First-principles data

With r2SCAN, we obtain for monoclinic GaSr₂GeN (P2₁/m) (T = 600 K) a lattice thermal conductivity κL in the a direction of 1.7 W m-1 K-1, a κph ∥ b of 2.6 W m-1 K-1 and a lattice thermal conductivity along the c axis of 1.2 W m-1 K-1.
Calculations on NaCdPO4 (Pnma) (at 300 K) with r2SCAN yield a lattice thermal conductivity (kL) of 2.7 W m-1 K-1, a monoisotopic lattice thermal conductivity of 2.8 W m-1 K-1, a phonon thermal conductivity for a grain size of 100 nm of 2.1 W m-1 K-1, a lattice heat diffusivity of 1.2 mm²/s, a volumetric specific heat at constant volume of 2.33 MJ/(m³ K) and a heat-capacity-weighted mean anharmonic linewidth relative to frequency (%) of 3.4.
With r2SCAN, we obtain for hexagonal Al₅C₃N (P6₃mc) (T = 300 K) a lattice thermal conductivity κL in the a direction of 29 W m-1 K-1, a κph ∥ b of 29 W m-1 K-1 and a lattice thermal conductivity along the c axis of 20 W m-1 K-1.
With r2SCAN, we obtain for tetragonal Zr₂BaLiF₁₁ (I4/m) (T = 300 K) a lattice thermal conductivity κL in the a direction of 2.4 W m-1 K-1, a κph ∥ b of 2.4 W m-1 K-1 and a lattice thermal conductivity along the c axis of 1.4 W m-1 K-1.
Calculations on α-MnSe (Fm-3m) (at 300 K) with r2SCAN yield a lattice thermal conductivity (kL) of 4.7 W m-1 K-1, a monoisotopic lattice thermal conductivity of 4.8 W m-1 K-1, a phonon thermal conductivity for a grain size of 100 nm of 3.3 W m-1 K-1, a lattice heat diffusivity of 2.4 mm²/s, a volumetric specific heat at constant volume of 2.01 MJ/(m³ K) and a heat-capacity-weighted mean anharmonic linewidth relative to frequency (%) of 3.7.
With r2SCAN+rVV10, we obtain for cubic HgMg₃Se₄ (P-43m) (T = 300 K) a lattice thermal conductivity (kL) of 3.0 W m-1 K-1, a monoisotopic lattice thermal conductivity of 3.1 W m-1 K-1, a phonon thermal conductivity for a grain size of 100 nm of 2.2 W m-1 K-1, a lattice heat diffusivity of 2.1 mm²/s, a volumetric specific heat at constant volume of 1.44 MJ/(m³ K) and a heat-capacity-weighted mean anharmonic linewidth relative to frequency (%) of 1.8.
Calculations on BaVSi2O7 (Cmcm) (at 600 K) with r2SCAN+U yield a lattice thermal conductivity (kL) of 3.4 W m-1 K-1, a monoisotopic lattice thermal conductivity of 3.4 W m-1 K-1, a phonon thermal conductivity for a grain size of 100 nm of 2.8 W m-1 K-1, a lattice heat diffusivity of 1.2 mm²/s, a volumetric specific heat at constant volume of 2.74 MJ/(m³ K) and a heat-capacity-weighted mean anharmonic linewidth relative to frequency (%) of 3.6.
Calculations on orthorhombic Al₅P₃Se₃ (Pmm2) (T = 300 K) with r2SCAN yield a lattice thermal conductivity κL in the a direction of 25 W m-1 K-1, a κph ∥ b of 10 W m-1 K-1 and a lattice thermal conductivity along the c axis of 12 W m-1 K-1.
Calculations on orthorhombic Sr₂BN₂Cl (Pnma) (T = 300 K) with r2SCAN yield a lattice thermal conductivity κL in the a direction of 1.7 W m-1 K-1, a κph ∥ b of 3.5 W m-1 K-1 and a lattice thermal conductivity along the c axis of 1.5 W m-1 K-1.
With r2SCAN, we obtain for orthorhombic MnCa₃N₃ (Cmcm) (T = 300 K) a lattice thermal conductivity (kL) of 7.6 W m-1 K-1, a monoisotopic lattice thermal conductivity of 7.7 W m-1 K-1, a phonon thermal conductivity for a grain size of 100 nm of 5.2 W m-1 K-1, a lattice heat diffusivity of 3.5 mm²/s, a volumetric specific heat at constant volume of 2.20 MJ/(m³ K) and a heat-capacity-weighted mean anharmonic linewidth relative to frequency (%) of 1.5.
Calculations on monoclinic Ba₆SeS₅ (C2/m) (T = 600 K) with r2SCAN+rVV10 yield a lattice thermal conductivity κL in the a direction of 2.6 W m-1 K-1, a κph ∥ b of 2.5 W m-1 K-1 and a lattice thermal conductivity along the c axis of 2.7 W m-1 K-1.
With r2SCAN, we obtain for rhombohedral Al₃O₇P (R3m) (T = 300 K) a lattice thermal conductivity κL in the a direction of 13 W m-1 K-1, a κph ∥ b of 13 W m-1 K-1 and a lattice thermal conductivity along the c axis of 14 W m-1 K-1.